Calculated properties

1. double perovskite Ba2CaTeO6, Te monovacancy: hybrid DFT (HSE06) (remark: further charges may be stable) transition level above valence band (+3/+2) 0.94 eV, transition level below conduction band (+3/+2) 4.29 eV, transition level above valence band (+2/0) 2.08 eV, transition level below conduction band (+2/0) 3.15 eV, transition level above valence band (0/-2) 2.52 eV, transition level below conduction band (0/-2) 2.70 eV
2. 6H-silicon carbide, interstitial Li: r2SCAN with HSE06 band edges transition level above valence band (+1/0) 2.83 eV, transition level below conduction band (+1/0) 0.08 eV
3. non-crystalline O60Al40, interstitial Ni, average over sites: hybrid DFT (HSE06) (remark: this method failed its lab check; a learned potential made the glass) transition level above valence band (+2/+1) 2.62 eV, transition level below conduction band (+2/+1) 2.85 eV, transition level above valence band (+1/0) 4.34 eV, transition level below conduction band (+1/0) 1.12 eV
4. orthorhombic germanium diphosphide (#55), substitutional Si on the P site, Wyckoff position 4h (0.11, 0.61, 0.5): DD-RSH-CAM transition level above valence band (0/-1) 0.83 eV, transition level below conduction band (0/-1) 0.81 eV